Simulation summary

compound & symmetry & system & functional & remark & result & measured \\
\hline
ScRhPdSn & F-43m & - & DFT-r2SCAN & - & σ$_{abs}$/V for a small spherical nanoparticle in water at λ = 400–700 nm 15 μm²/μm³; σ$_{abs}$/V for a small spherical nanoparticle in water at λ = 700–1350 nm 8.9 μm²/μm³ & - \\
Al4PNSb2 & P-4m2 & - & DFT (LDA) & without LO-TO splitting & maximum zone-center phonon frequency (no LO-TO splitting) 445 cm^-1 & - \\
CsErZnSe3 & Cmcm & Mg on Er's site & r2SCAN+rVV10 with HSE06 band edges & further charges may be stable & ZPL energy for electron capture by the 0 charge state 2.40 eV; Franck–Condon shift for electron capture at charge 0 0.92 eV; avg. phonon energy (e⁻ capture at q = 0) 18 meV; lower bound on the Huang–Rhys factor S for electron capture in charge state 0 51.4; classical CC-diagram barrier to nonradiative electron trapping by a defect of charge 0 0.60 eV; photoluminescence peak energy for radiative recombination of a conduction-band electron with the defect in charge state 0 1.48 eV & - \\
Co$_{7}$Pt & Fm$\bar{3}$m, no. 225 & - & DFT-r2SCAN & - & average Bader volume per Co atom 10.8 Å³; average Bader volume per Pt atom 16.8 Å³ & - \\
hexagonal WS$_{2}$ (0001) with a cubic PtP$_{2}$ (110) overlayer & - & - & r2SCAN+rVV10 & - & work of separation (WoS) 0.31 J/m2; shortest interatomic distance across the interface 2.92 Å; dipole potential step across the interface 0.08 eV & - \\
Zn2TeSe & R3m & - & DFT-HSE06 & - & theoretical minimum direct energy gap 1.55 eV & ZnSe0.5Te0.5 (alloy, F-43m): band gap 2.3 eV \\
BrF$_{4}$I$_{3}$Rb$_{4}$ & Amm2, no. 38 & +1.5% [001] uniaxial strain, lateral dimensions fixed & DFT-PBEsol & - & frequency of the lowest Γ-point optical mode (negative values denote imaginary frequencies) 29.46 cm^-1; mean electronic dielectric constant ε$_{∞}$ 3.016; n$_{∞}$ (orientational average) 1.737 & - \\
TaNi2Zn & P4/mmm & - & DFT-r2SCAN & - & unscreened intraband plasma energy 5.50 eV; minimum unscreened plasma energy over polarizations 4.71 eV; lowest plasmon energy ħω_pl 15.78 eV; plasmonic figure of merit −ε′/ε″ at 633 nm 0.32; percentage of solar radiation absorbed by an opaque slab 37 %; visible light transmittance of a 10 nm film 27 % & - \\
Ca$_{2}$Cu$_{2}$LaSi$_{4}$Zn$_{2}$ & Immm, no. 71 & - & DFT-r2SCAN & - & shortest Cu–Si bond length 2.31 Å; shortest Zn–Si bond length 2.54 Å; shortest Ca–Si bond length 3.13 Å; shortest La–Cu bond length 3.14 Å & - \\
CaO$_{8}$P$_{2}$U & Pnma, no. 62 & - & r2SCAN+U & - & onset of opposite-spin states below the top of the valence band 1.52 eV; absolute difference between majority- and minority-spin CBM energies 1.01 eV & - \\
Ag$_{7}$PaSe$_{6}$ & R3, no. 146 & - & DFT-r2SCAN & - & energy above the convex hull 0.0 meV/atom; cohesive energy E$_{c}$ 3.46 eV/atom; mass per unit volume 7.22 g/cm3; energy of formation including the spin-orbit interaction -0.492 eV/atom & - \\
CrS$_{3}$Y & Pnma, no. 62 & - & DFT-r2SCAN & - & shear elastic modulus 51.7 GPa; Young modulus 131 GPa; Poisson coefficient 0.26; mass per unit volume 4.33 g/cm3; bulk modulus 88.6 GPa; universal anisotropic index 1.1 & - \\
tetragonal germanium(IV) oxide & - & complex of Al substituting for Ge and N substituting for O & DFT-r2SCAN & Al_Ge–N_O(+4) may not be converged; Al_Ge–N_O(+3) has rearranged away from the named sites & (4+/3+) thermodynamic transition level above the valence band edge -0.19 eV & - \\
orthorhombic BaB$_{2}$Se$_{6}$ (001) with a rhombohedral Ba$_{2}$NF (0001) overlayer & - & - & r2SCAN+rVV10 & - & work of separation (WoS) 0.59 J/m2; shortest interatomic distance across the interface 2.52 Å; dipole potential step across the interface -1.02 eV & - \\
ordered Hf$_{0.5}$Zr$_{0.5}$S$_{3}$ & Pm, no. 6 & - & r2SCAN and r2SCAN+rVV10 & - & static relative permittivity 10.1 & - \\
zircon-type ZrSiO$_{4}$ & - & complex of a missing Si atom and a H interstitial defect & PBE0 & v_Si can rearrange into a lower defect & E$_{bind}$ ((V$_{Si}$-H$_{i}$)$^{3-}$ from V$_{Si}^{4-}$ + H$_{i}^{+}$, positive if bound) 3.62 eV & - \\
Mg2Rh & I4/mmm & - & DFT-r2SCAN & - & compressive thermal stress along a per unit temperature rise in a fixed cell at room temperature 3.3 MPa/K; temperature derivative of thermal pressure in the b direction at room temperature 3.3 MPa/K; ∂P$_{c}$/∂T at constant strain at room temperature 1.9 MPa/K & - \\
Mg14HfBi & P-6m2 & - & DFT-r2SCAN & - & imaginary dielectric function ε$_{2}$ (interband only) at 0.5 eV 115; imaginary dielectric function ε$_{2}$ (interband only) at 0.75 eV 98; imaginary dielectric function ε$_{2}$ (interband only) at 1 eV 57; imaginary dielectric function ε$_{2}$ (interband only) at 1.25 eV 51; imaginary dielectric function ε$_{2}$ (interband only) at 1.5 eV 37; imaginary dielectric function ε$_{2}$ (interband only) at 2 eV 23 & - \\
GaKRb$_{2}$Sb$_{2}$ & Ibam, no. 72 & - & DFT-r2SCAN & - & r2SCAN band gap without spin-orbit coupling 1.06 eV & - \\
double perovskite Ca$_{2}$FeO$_{6}$Os & - & - & r2SCAN+U & - & total magnetic moment per atom 0.20 μB/atom & - \\
AsCa$_{2}$I & R$\bar{3}$m, no. 166 & - & DFT-HSE06 & - & E$_{f}$ -1.55 eV/atom & - \\
Hf2SnN MAX phase & P63/mmc & - & DFT-r2SCAN & - & wavelength of the dip in reflectivity 620 nm; minimum reflectance of the dip 49 % & - \\
Ga$_{2}$K$_{2}$O$_{9}$P$_{2}$ & P$\bar{1}$, no. 2 & - & DFT-r2SCAN & - & electron effective mass 0.53 m₀ & - \\
ordered TiPtS$_{0.5}$Se$_{3.5}$ & P3m1, no. 156 & Cl substituting for Se (site 6 of 7), 1 in every 21 substituted & MS-B86bl & - & density of states within about 0.4 eV of the Fermi energy 0.342 states/eV per atom & - \\
AuC$_{2}$Nb$_{4}$Si & P$\bar{6}$m2, no. 187 & (11$\bar{2}$0) surface, 4.8 Å thin film & DFT-HSE06 & doubtful: it includes the strain energy of another functional's geometry & surface energy 2.41 J/m2 & - \\
Al$_{4}$BaSe$_{7}$ & Pmn2$_{1}$, no. 31 & - & r2SCAN+rVV10 & - & theoretical bandgap energy 2.82 eV & - \\
RhPd2Pt2 & C2/m & - & DFT-r2SCAN & - & Rh-site field-gradient asymmetry parameter 0.84; EFG tensor eigenvalue V$_{zz}$ for Pd 1.42 ×10²¹ V/m²; Pd-site field-gradient asymmetry parameter 0.85; magnitude of the Pd quadrupole coupling constant 22.7 MHz; highest Pd NQR frequency 6.16 MHz & - \\
substitutional Y on the Ti site at the C49-TiSi$_{2}$(010)/Si(001) interface & - & 1.69×10¹⁴ cm⁻² & DFT-HSE06 & a lone dopant may differ; an idealized interface; the same calculation in r2SCAN failed its lab check & Schottky barrier height for electrons, φ$_{Bn}$ 0.49 eV; Φ$_{Bp}$ 0.66 eV & - \\
BiTl & P2$_{1}$/m, no. 11 & (011) surface & DFT-r2SCAN & perhaps lowered by a distortion & surface energy 0.24 J/m2 & - \\
Co$_{2}$FeV$_{2}$ & Cmc2$_{1}$, no. 36 & - & DFT-r2SCAN & - & ħω_p 2.09 eV; RMS Fermi velocity 1.82 ×10⁵ m/s; bulk resistivity × electron mean free path 22.0 ×10⁻¹⁶ Ω m²; lowest plasma frequency ω$_{p}$ 0.97 eV; Drude plasma energy (maximum over directions) 2.92 eV; ρ × λ (best axis) 12.4 ×10⁻¹⁶ Ω m² & - \\
FeP$_{4}$Si$_{4}$ & P1, no. 1 & at 300 kelvin & DFT-r2SCAN & - & heat-carrier mean free path (median) 150 nm; median group speed of heat-conducting phonon modes 4.6 km s⁻¹; τ$_{median}$ of heat-conducting phonons 32 ps & - \\
HfZr2Pd & Cmcm & - & DFT-r2SCAN & - & average volume per atom 20.9 A^3/atom & - \\